- CaRh2B2 in Fddd, no. 70, element: Rh: DFT-r2SCAN average Rh 3d5/2 screening shift 0.54 eV